Computed values

Experiment gives CrS (C2/c) an ordered moment of 3.4 μB (monoclinic, for Cr, neutron diffraction). We ran r²SCAN+D4 on monoclinic CrS and found that its spin contribution to the Cr magnetic moment is 3.29 μ_B.